First-principles data

[r²SCAN+rVV10] Sr2LaIn2Sb4 (space group C2/m): principal EFG component Vzz at the Sr site = 1.63 ×10²¹ V/m², ηQ(Sr) = 0.04, magnitude of CQ(Sr) = 12.0 MHz, highest NQR transition frequency for Sr = 2.00 MHz, principal EFG component Vzz at the La site = 6.69 ×10²¹ V/m², ηQ(La) = 0.23
[r²SCAN+rVV10] C11H8AuCl2N (space group Cc): principal EFG component Vzz at the N site = 1.58 ×10²¹ V/m², magnitude of CQ(N) = 0.781 MHz, highest NQR transition frequency for N = 0.636 MHz
[r²SCAN+rVV10] Ba6AuAs2 (space group C2/m): principal EFG component Vzz at the As site = 2.52 ×10²¹ V/m², magnitude of CQ(As) = 19.0 MHz, highest NQR transition frequency for As = 9.48 MHz
[r²SCAN+rVV10] Ag2CdBr2Cl2 (space group Pmn21): principal EFG component Vzz at the Ag site = -5.73 ×10²¹ V/m², ηQ(Ag) = 0.96, principal EFG component Vzz at the Cd site = -2.75 ×10²¹ V/m², ηQ(Cd) = 0.27, principal EFG component Vzz at the Cl site = -8.69 ×10²¹ V/m², ηQ(Cl) = 0.51